Task: estimate the r2SCAN+rVV10 result for InP(110) covered by CoSi(110).
Answer: d_min (film–substrate) 2.21 Å and interface dipole barrier 0.487 eV

Q: What does r2SCAN+rVV10 give for KHgF₃(110) covered by Er(101̄1)?
A: The d_min (film–substrate) is 2.07 Å and the interface dipole barrier is -1.84 eV.

Q: What does r2SCAN+rVV10 give for LaScO₃(001) covered by PtSn₂(110), fit 2?
A: The d_min (film–substrate) is 2.12 Å and the interface dipole barrier is 1.53 eV.

Task: estimate the r2SCAN+rVV10 result for Cu₃TaSe₄(110) covered by FePt(001).
Answer: d_min (film–substrate) 2.44 Å

Q: What does r2SCAN+rVV10 give for PdSe(001) covered by Al(100)?
A: The d_min (film–substrate) is 2.42 Å and the interface dipole barrier is -0.861 eV.

Q: What does r2SCAN+rVV10 give for Ga₂AsP(001) [zincblende (100)] covered by tetragonal YSi₂(001)?
A: The d_min (film–substrate) is 2.35 Å and the interface dipole barrier is 0.37 eV.

Task: estimate the r2SCAN+rVV10 result for Fm-3m Au(111) on P2/c ZnWO4(010).
Answer: d_min (film–substrate) 2.76 Å and interface dipole barrier 0.0801 eV

Task: estimate the r2SCAN+rVV10 result for Ba₂ZrO₄(110) covered by TaAs₂(101̄).
Answer: d_min (film–substrate) 1.84 Å and interface dipole barrier 1.75 eV